1. Ge (111) contacted by Hf2Ni: r2SCAN with HSE06 band edges (remark: this method failed its lab check) φBn 0.50 eV, φBp 0.15 eV
2. film of Y (0001) on BaF2 (110): r2SCAN+rVV10 with HSE06 band edges φBn 1.77 eV
3. P in place of Si at the interface of Mo(110) on 4H-SiC(0001), 1.22×10¹⁴ per cm²: HSE06 (remark: the cell has a built-in field; a lone dopant may differ; an idealized interface; the same calculation in r2SCAN failed its lab check on Si and Ge) n-type SBH 1.84 eV, p-type SBH 1.30 eV
4. film of Sn (100) on baddeleyite-type ZrO2 (111): r2SCAN+rVV10 with HSE06 band edges φBn 1.23 eV
5. Pm-3m TbHg (110)/Pnma GdGaO3 (100) interface: r2SCAN+rVV10 with HSE06 band edges (remark: this method failed a lab check: a barrier's change between two metals on one substrate; 4f levels left out) φBn 1.22 eV, φBp 4.61 eV
6. W5Si3 on CdTe(001): r2SCAN with HSE06 band edges (remark: this method failed its lab check) φBn 0.08 eV, φBp 1.16 eV
7. P6/mmm HfB2(10-11) on P2/c ScNbO4(010): r2SCAN+rVV10 with HSE06 band edges (remark: this method failed a lab check: a barrier's change between two metals on one substrate) φBn 1.05 eV, φBp 4.09 eV
8. 4H-SiC (0001) contacted by Hf2Si: r2SCAN with HSE06 band edges (remark: this method failed its lab check) φBn 1.09 eV, φBp 2.05 eV
9. P-3m1 ZrTe2 (0001)/Pnma Tl2BeF4 (100) interface: r2SCAN+rVV10 with HSE06 band edges (remark: this method failed a lab check: a barrier's change between two metals on one substrate) φBn 3.01 eV, φBp 2.06 eV
10. Gd on GaAs(110): r2SCAN with HSE06 band edges (remark: this method failed a lab check: a barrier's change between two contacts on one III–V crystal; this method failed a lab check: a barrier's change between two nitrides or other such compounds on Si or Ge; 4f levels left out) φBn 0.48 eV, φBp 0.74 eV [experiment: Gd on GaAs: Schottky barrier for electrons 0.75 eV (film, 1e+16 carriers per cm³, MOCVD-grown GaAs, metal deposited in UHV, I-V)]
11. Fm-3m Cu (100)/R-3c InBO3 (10-14) interface: r2SCAN+rVV10 with HSE06 band edges (remark: this method failed a lab check: a barrier's change between two metals on one substrate) φBn 1.40 eV, φBp 3.36 eV
12. film of Nb (110) on KCl (001): r2SCAN+rVV10 with HSE06 band edges φBn 1.88 eV
13. P2_1/c Pt5Se4 (001)/C2/m Gd3BiO3 (100) interface: r2SCAN+rVV10 with HSE06 band edges (remark: this method failed a lab check: a barrier's change between two metals on one substrate; 4f levels left out) φBn 1.03 eV, φBp -0.41 eV
14. I4_1md NbAs (001)/P2_13 RuGe (100) interface: r2SCAN+rVV10 with HSE06 band edges (remark: this method failed a lab check: a barrier's change between two metals on one substrate) φBn 0.34 eV
15. Pnma NiSi(111) on Cc Cu2SiS3(010): r2SCAN+rVV10 with HSE06 band edges (remark: this method failed a lab check: a barrier's change between two metals on one substrate) φBn 1.75 eV, φBp 0.75 eV
16. H-terminated diamond (100) contacted by Ti5Si3: r2SCAN with HSE06 band edges (remark: this method failed its lab check) φBn 4.86 eV, φBp 0.43 eV